According to LDA, P substituting for N (site 3 of 6) in InGaN₂ [P3m1] (1 out of 18) (remark: doubtful: it includes the strain energy of another functional's geometry) has a substitution energy of 1.69 eV.
At the SevenNet-l3i5 (machine-learned potential) level, Nb substituting for Ti in TiSnSe₄ [P-3m1] (doped at 1 in 4, biaxially strained by +1% in the (0001) plane) (remark: doubtful: it includes the strain energy of another functional's geometry) shows a substitution energy of 1.04 eV.
At the PBE+D3(BJ) level, Ge substituting for Sb in rhombohedral SbI3 [R-3] (under -0.5% of biaxial strain in the (0001) plane, 1 in 8) shows a substitution energy of 0.68 eV.
According to LDA, P substituting for Se in MoSeTe [P-6m2] (1 out of 8) has a substitution energy of 0.96 eV.
At the r²SCAN level, As substituting for S in Cd₂SSe [P4/nmm] (1 out of 8) (remark: doubtful: it includes the strain energy of another functional's geometry) shows a substitution energy of 2.21 eV.
According to r2SCAN+rVV10, vanadium substituting for W in WSeTe [P6₃mc] (doped at 1 in 8, biaxially strained by -1.5% in the (0001) plane) (remark: doubtful: it includes the strain energy of another functional's geometry) has a substitution energy of -0.44 eV.
According to BLYP, Al substituting for Ge (next to 1 Ge and 3 Sn) in Ge3Sn [P3m1] (1 in 27) (remark: doubtful: it includes the strain energy of another functional's geometry) has a substitution energy of -0.16 eV.
At the r2SCAN+rVV10 level, Au substituting for Mn in MnHfO₃ [R3c] (1 out of 8) (remark: doubtful: it includes the strain energy of another functional's geometry) shows a substitution energy of 4.74 eV.
At the GGA-PBEsol level, Al substituting for Si (site 3 of 5) in GeSi₅N₈ [Pm] (1 out of 10) shows a substitution energy of 1.38 eV.
At the PET-OMat-S (machine-learned potential) level, Ge substituting for C in TiMo₃C₂N₂ [P-3m1] (1 out of 8) shows a substitution energy of 3.37 eV.
According to GGA-PBEsol, Bi substituting for Ge (4-fold site) in Sn₃Ge₃N₈ [Imm2] (1 out of 6) (remark: doubtful) has a substitution energy of 1.90 eV.
At the PET-MAD-S 1.6 (machine-learned potential) level, Bi substituting for Te in NbReS₃Te [P3m1] (1 out of 4) (remark: doubtful: it includes the strain energy of another functional's geometry) shows a substitution energy of 0.06 eV.
According to r2SCAN+rVV10, Se substituting for I in AgO₄I [I-42m] (1 out of 4) (remark: doubtful: it includes the strain energy of another functional's geometry) has a substitution energy of -1.32 eV.
According to GGA-PBE, P substituting for Ge in Ge [P-3m1] (under -2% of biaxial strain in the (0001) plane, 1 in 36) (remark: doubtful) has a substitution energy of 0.31 eV.
At the r²SCAN level, Sb substituting for S (next to 1 Be and 3 Zn) in Mg₂BeZn₂S₅ [R3m] (1 out of 20) (remark: doubtful: it includes the strain energy of another functional's geometry) shows a substitution energy of 3.75 eV.
According to GGA-PBE, Ca substituting for Na in nitratine (NaNO₃) (1 out of 8) has a substitution energy of -1.25 eV.